Task: estimate the HSE06 hybrid DFT result for the (10-1) As1 Sb1 Sn1 Sr2 surface (P2_1/m) (Sn termination above Sb, from the bulk band edges).
Answer: surface electron affinity 3.08 eV

Q: What does r2SCAN+U give for Ba2 Cr1 Nb1 O6 (Fm-3m) (remark: without LO-TO splitting)?
A: The top optical phonon is 768 cm⁻¹.

Q: What does r2SCAN+rVV10 give for Br6 Gd1 Sc1 (C2) (300 K)?
A: The lattice thermal conductivity (a) is 0.79 W/(m K), the lattice thermal conductivity (b) is 0.76 W/(m K) and the lattice thermal conductivity (c) is 0.38 W/(m K).

Task: estimate the r2SCAN meta-GGA result for the (130) Ga6 Os4 Si1 Zn1 surface (P2) (remark: may be polar).
Answer: surface energy 1.76 J/m²

Q: What does r2SCAN shifted to the HSE06 gap give for Al2 Au1 Cu1 Se4 (I-42m)?
A: The calculated onset above band gap is 0.03 eV, the onset of direct absorption at 10 per μm is 2.81 eV, the direct absorption at 589 nm is 3.4 per μm and the efficiency of an ideal solar cell 0.5 μm thick by direct absorption is 30.8 %.

Task: estimate the r2SCAN+rVV10 and r2SCAN result for Au1 Bi1 Ca1 Sr1 (F-43m).
Answer: strongest infrared line 114 cm-1, strongest infrared line's intensity 948 km/mol, total infrared intensity 1179 km/mol and highest polar longitudinal frequency 157 cm-1

Q: What does r2SCAN meta-GGA give for Ni6 Sn1 Ta1 (P4/mmm)?
A: The calculated band gap is 0.00 eV.

Task: estimate the r2SCAN meta-GGA result for the (10-2) Ag1 Cu3 F9 surface (P2_1/m) (2 F termination above 2 F and AgF).
Answer: surface energy 0.37 J/m²

Task: estimate the r2SCAN meta-GGA result for Ca1 Na2 O4 Pb1 (P2/m).
Answer: electrons per atom (filled shells, Pb 6s) 1.0, band centre from the valence band top (filled shells, Pb 6s) -6.40 eV, electrons per atom (filled shells, Pb 6p) 1.0, band centre from the valence band top (filled shells, Pb 6p) -2.69 eV, electrons per atom (filled shells, O 2p) 5.1 and band centre from the valence band top (filled shells, O 2p) -1.15 eV

Q: What does r2SCAN meta-GGA give for CsMo3S3 (P63/m)?
A: The net moment is 0.00 μB per atom.

Task: estimate the r2SCAN0 result for caesium hexafluorohafnate (P-3m1).
Answer: calculated least direct gap 10.88 eV, density 5.29 g/cm³ and energy above competing phases -37 meV/atom

Task: estimate the r2SCAN+U result for Au1 Cr1 O4 (P2_1/m).
Answer: elastic constant (C46) -6.5 GPa

Q: What does r2SCAN meta-GGA give for Al1 Tb1 (Pbcm)?
A: The bulk modulus is 68 GPa.

Task: estimate the r2SCAN meta-GGA result for Ag1 Au1 Pt2 (R-3m).
Answer: field gradient Vzz (Ag) -5.38 ×10²¹ V/m² and field gradient's asymmetry (Ag) 0.00

Q: What does r2SCAN meta-GGA give for C3 F1 La2 Na1 O9 (P-6m2) (remark: signs depend on the cell's orientation)?
A: The piezoelectric strain coefficient (d22) is -6.1 pC/N.

Q: What does r2SCAN meta-GGA give for Ca1 P2 Ru2 (I4/mmm)?
A: The superconducting temperature at other mu star (0.10) is 0.00 K and the superconducting temperature at other mu star (0.16) is 0.00 K.

Task: estimate the r2SCAN meta-GGA result for Mn1 Na2 S6 V2 (C2/m).
Answer: mean Bader basin volume (Na) 9.3 Å³, mean Bader basin volume (Mn) 9.4 Å³, mean Bader basin volume (V) 9.5 Å³ and mean Bader basin volume (S) 27.2 Å³

Task: estimate the r2SCAN meta-GGA result for Al3 Mg1 Ni2 (P4/mmm).
Answer: unscreened plasma energy of free electrons 6.19 eV, least unscreened plasma energy over polarisations 5.20 eV, lowest plasmon 16.71 eV, plasmonic quality −ε1/ε2 at 633 nm 0.51, sunlight absorbed by an opaque piece 33 % and daylight through a 10 nm film 28 %

Q: What does r2SCAN meta-GGA give for Hf1 Mg15 (P-6m2)?
A: The permittivity at 633 nm (ε1) is -25 and the permittivity at 633 nm (ε2) is 17.

Q: What does r2SCAN+D3(BJ) give for Ca2Ir4InGe3 (P-4m2) (-1.2% uniaxial strain along [001])?
A: The volume is 18.4 Å³ per atom.

Q: What does diffusion Monte Carlo on cohesion (with LDA's fixed nodes) give for Cs2TeO4 (Pnma)?
A: The cohesive energy by diffusion Monte Carlo is 3.53 eV per atom.

Task: estimate the r2SCAN meta-GGA result for the (102) surface of Ga3AlSb4 (I-42m).
Answer: surface ionization energy 4.81 eV

Q: What does r2SCAN with HSE06 band edges give for a Ta antisite on the Li site (TaLi) in β-trilithium tantalate (at (0.04, 0.1, 0.13), Wyckoff 8f, defect E_form minimized over allowed chemical potentials) (remark: further charges may be stable)?
A: The formation energy with Fermi level at valence band top (charge +4) is -14.19 eV, the formation energy with Fermi level at valence band top (charge +3) is -10.15 eV, the formation energy with Fermi level at valence band top (charge +2) is -6.29 eV, the formation energy with Fermi level at valence band top (charge +1) is -1.86 eV, the formation energy with Fermi level at valence band top (charge 0) is 2.75 eV and the formation energy with Fermi level at valence band top (charge -1) is 7.79 eV.

Task: estimate the r2SCAN with HSE06 band edges result for a native Sb interstitial (Sb_i) in ordered GaSb0.5P0.5 (I-42d).
Answer: transition level above valence band (+1/0) 0.47 eV and transition level below conduction band (+1/0) 1.13 eV

Task: estimate the r2SCAN meta-GGA result for Li3LaBi2S6 (C2/m).
Answer: calculated least direct gap with spin-orbit coupling 1.99 eV

Q: What does r2SCAN with spin–orbit coupling give for holes in Ag1 As1 Ba1 (P6_3/mmc) (remark: The undoped crystal's own electrons and holes change the coefficient by 10 μV/K or more up to 10¹⁸ per cm³ at 600 K and up to 10¹⁹ at 900 K, and the second set's often at heavier doping and lower temperature too. Those values hang on the gap, and on giving electrons and holes the same relaxation time. r2SCAN usually makes a gap too narrow. HSE06 gives these bands a gap of 0.65 eV)?
A: The highest power factor over relaxation time (with a coefficient of at least 100 microvolt per K, 300 K) is 4.3 ×10¹⁰ W/(m K² s).

Q: What does r2SCAN+rVV10 give for Fm-3m RbCl(110) on P21/m ZrS3(001)?
A: The work of separation is 0.208 J/m², the shortest distance across is 3.42 Å and the interface dipole is -0.0879 eV.

Task: estimate the r2SCAN+rVV10 result for Sb2Te3 monolayer in contact with Pd (110) (remark: the sheet didn't stay whole).
Answer: unrelaxed work of separation 3.808 J/m², spacing 1.523 Å, work function of the contact 4.845 eV and change of vacuum level on adding the sheet -0.120 eV

Q: What does GGA-PBEsol give for Mg1 O4 Ti2 (Fd-3m) (uniaxial [001] strain of +1%) (remark: without LO-TO splitting)?
A: The top optical phonon is 643 cm⁻¹.

Q: What does HSE06 hybrid DFT give for HfCu4Au (F-43m)?
A: The lowest optical phonon at the zone centre (negative if imaginary) is 97.00 cm⁻¹.

Task: estimate the r2SCAN meta-GGA result for Al1 Cu16 Y2 (R3m).
Answer: shear modulus 44 GPa and Young's modulus 118 GPa

Task: estimate the r2SCAN with HSE06 band edges result for a Cu monovacancy (VCu) in Ag1 Cu1 In2 S4 (I-42m).
Answer: transition level above valence band (0/-1) 0.08 eV and transition level below conduction band (0/-1) 1.00 eV